Computed values

DFT (PBEsol) predicts that a 2D sheet of ferric chloride (FeCl3) [P312] (1 ML) has a largest spin moment on one atom of 3.902 μB.

r2SCAN meta-GGA predicts that Cd1 Cr7 O12 [Im-3] has a largest spin moment on one atom of 3.030 μB.

PBE+U gives Co1 K6 O4 [P6_3mc] a largest spin moment on one atom of 2.620 μB.

r2SCAN meta-GGA gives manganese silicon nitride (MnSiN2) [Pna2_1] a largest spin moment on one atom of 3.742 μB.

r2SCAN meta-GGA predicts that Ba1 O4 V2 [Pca2_1] has a largest spin moment on one atom of 1.250 μB.